Calculated properties

Cs2KNp2S7 (I4/mmm, #139) was studied in r²SCAN+rVV10, where its energy above hull (E_hull) equals 118 meV per atom, its cohesion energy equals 4.26 eV/atom, its Fermi-level density of states equals 0.18 per eV per atom, its bare Sommerfeld coefficient equals 5.0 mJ/(mol K²), its mass per unit volume equals 4.57 g/cm^3 and its heat of formation with spin-orbit effects included equals -1.460 eV/atom.
Within DFT (r2SCAN), Ce2NiO2Se2 (P-4m2, #115) is found to have an energy above hull (E_hull) of 0.0 meV per atom, a cohesion energy of 5.84 eV/atom, a Fermi-level density of states of 0.76 per eV per atom, a bare Sommerfeld coefficient of 12.46 mJ/(mol K²) and a mass per unit volume of 7.06 g/cm^3.